DFT results

formula  symmetry  theory  result
Zr2SnB2  P-6m2  r2SCAN  cell volume V (5 atoms) 75.65 Å³
intermetallic Pd₃Co  C2/c  LDA  cell volume V 213.5 Å³; number of formula units Z 4
sodium beryllium zinc arsenide NaBeZnAs₂  C2/m  r2SCAN  cell volume V 365.6 Å³; number of atoms in the cell 20; volume per atom 18.28 Å³
copper titanium fluoride CuTiF₆  P1̄  r2SCAN+U  cell volume V 101.4 Å³; number of atoms in the cell 8